Computed values

r2SCAN gives ZrAu2Al (Fm-3m) a Poisson's ratio (Hill average) of 0.432, a longitudinal speed of sound in a polycrystal of 3.895 km/s, a transverse speed of sound in a polycrystal of 1.344 km/s and an elastic Debye temperature of 173.5 K.